Calculated properties

CuGaLaO5Sr (Cm, monoclinic) | r2SCAN meta-GGA | Neel temperature 242 K | mean field temperature 449 K | Curie Weiss temperature -251 K | magnon bandwidth 494 meV | fastest magnon speed 170 km/s | slowest magnon speed 16 km/s
Ca2Ir3 (Immm, orthorhombic) | r2SCAN meta-GGA | Neel temperature 317 K | mean field temperature 539 K | Curie Weiss temperature 491 K | magnon bandwidth 1020 meV | fastest magnon speed 37 km/s
AgC2Li2O6 (P-1, triclinic) | r2SCAN meta-GGA | Neel temperature 3.8 K | mean field temperature 11 K | Curie Weiss temperature 8.0 K | magnon bandwidth 11 meV | fastest magnon speed 1.4 km/s | slowest magnon speed 0.08 km/s
Tl2Cr2AsS6 (C2/m) | r2SCAN meta-GGA | Neel temperature 573 K | mean field temperature 1080 K | Curie Weiss temperature 1070 K | magnon bandwidth 343 meV